Calculated properties

Task: estimate the r2SCAN result for GdNi3 (R-3m).
Answer: cell volume (hexagonal axes) 513.4 Å³ and number of formula units Z 9

Q: What does r2SCAN give for Y5S2 (C2/c)?
A: The volume of the unit cell (28 atoms) is 734.4 Å³.

Q: What does r2SCAN give for NaSrAlF6 (P312)?
A: The cell volume (9 atoms) is 125.2 Å³ and the volume per atom is 13.91 Å³.

Q: What does r²SCAN+rVV10 give for C13H13ClN4O6 (P-1)?
A: The cell volume (74 atoms) is 717.1 Å³.

Task: estimate the SevenNet-l3i5 (machine-learned potential) result for zinc-blende CdSe.
Answer: unit cell volume (Z = 4) 239.5 Å³ and volume per atom 29.94 Å³

Task: estimate the PET-OMat-S (machine-learned potential) result for TiAl3 (Cmmm).
Answer: cell volume (8 atoms) 130.2 Å³ and volume per atom 16.27 Å³

Q: What does r2SCAN give for BaMgTl3 (I-4m2)?
A: The volume of the unit cell (Z = 2) is 313.4 Å³ and the volume per atom is 31.34 Å³.

Task: estimate the r2SCAN result for Th2Tl (I4/mcm).
Answer: cell volume 374.9 Å³, number of atoms in the cell 12 and volume per atom 31.24 Å³

Q: What does r2SCAN give for Sr6CdZr(BO3)6 (R-3)?
A: The unit cell volume (hexagonal axes) is 1212 Å³ and the number of atoms in the cell is 96.

Task: estimate the r²SCAN+rVV10 result for CdZnSb2 (P212121).
Answer: unit cell volume 423.4 Å³, number of formula units Z 4 and volume per atom 26.46 Å³

Task: estimate the r2SCAN result for Mn4Fe3Al2 (P-1).
Answer: unit cell volume (18 atoms) 239.2 Å³

Q: What does PBEsol give for NaCo2O4 (P21/m)?
A: The volume of the unit cell is 149.4 Å³ and the number of formula units Z is 2.